DFT results

Calculations on Ba₂ScO₃F (No. 107) with r2SCAN yield a bulk elastic modulus of 95 GPa.